DFT results

Calculations on the (010) face of lanthanum tritelluride (LaTe3) (space group Cmcm, no. 63) (terminated by 2 Te, with La beneath) with r²SCAN+rVV10 yield a cleavage energy per unit area of 22.2 meV/Å^2 and a direction-averaged surface stress (tensile positive) of 0.0 N/m.

With r2SCAN, we obtain for Na2KSbF6 (space group R3, no. 146) an average volume per atom of 15 A^3/atom.

Calculations on negative charge carriers (e⁻) in HfZnN2 (space group P3m1, no. 156) with HSE06+SOC yield a peak τ-scaled power factor σS²/τ at 300 K of 54 ×10¹⁰ W/(m K² s), a peak τ-scaled power factor σS²/τ at 600 K of 100 ×10¹⁰ W/(m K² s) and a peak τ-scaled power factor σS²/τ at 900 K of 140 ×10¹⁰ W/(m K² s).

Calculations on CuRuZr4 (space group Cmmm, no. 65) (-0.5% biaxial strain in the (100) plane) with PBEsol yield a lowest zone-center optical phonon frequency (negative if imaginary) of 91.36 cm^-1.

Calculations on ZrSiSe4 (space group I41/acd, no. 142) with r²SCAN+rVV10 yield a net magnetic moment μ of 0.0 μB/atom.

With r2SCAN, we obtain for ZnPd2Y5 (space group I4/mcm, no. 140) a TC of 13 K, a molecular-field ordering temperature of 17 K, a paramagnetic Curie–Weiss temperature of 16 K and a bandwidth of the spin-wave dispersion of 125 meV.

Calculations on In4ZnP4S (space group R3m, no. 160) with r²SCAN+SOC (remark: The undoped crystal's own electrons and holes change the coefficient by 10 μV/K or more up to 10¹⁸ per cm³ at 900 K, and the second set's often at heavier doping and lower temperature too. Those values hang on the gap, and on giving electrons and holes the same relaxation time. r2SCAN usually makes a gap too narrow. HSE06 gives these bands a gap of 1.36 eV) yield a ni at 600 K of 9.8e+14 cm^-3 and a ni at 900 K of 4.6e+16 cm^-3.

Calculations on electrons in K2UGeO6 (space group P42/m) with HSE06+SOC (remark: The electrons are so heavy that they may hop rather than move in bands, which the calculation assumes) yield a Seebeck coefficient S at T = 300 K and doping concentration 1e+18 cm⁻³ of -784 μV K⁻¹, a Seebeck coefficient S at T = 300 K and doping concentration 1e+19 cm⁻³ of -586 μV K⁻¹, a Seebeck coefficient S at T = 300 K and doping concentration 1e+20 cm⁻³ of -387 μV K⁻¹ and a Seebeck coefficient S at T = 300 K and doping concentration 1e+21 cm⁻³ of -182 μV K⁻¹.

Calculations on CsNa2YCl6 (space group R3) with r²SCAN+rVV10 yield an average volume per atom of 29 A^3/atom.

Calculations on a (0001)-oriented ordered W0.5Mo0.5Se2 surface (space group P-3m1, no. 164) (Se-terminated, with W, Se, Se and Mo beneath) with r²SCAN+rVV10 yield a calculated Eg(surface) of 0.99 eV.

With r²SCAN+rVV10 with HSE06 band edges, we obtain for a V_Te center in chalcopyrite copper indium telluride (in the growth that favours it most) a formation energy (EF = Eg/2) of 1.79 eV.

With r2SCAN, we obtain for silver aluminum sulfide (AgAlS2) (space group Pna21, no. 33) a stiffness matrix element C11 of 91.8 GPa, a stiffness matrix element C12 of 55.6 GPa, a stiffness matrix element C13 of 50.1 GPa, a stiffness matrix element C22 of 96.0 GPa, a stiffness matrix element C23 of 53.2 GPa and a stiffness matrix element C33 of 119 GPa.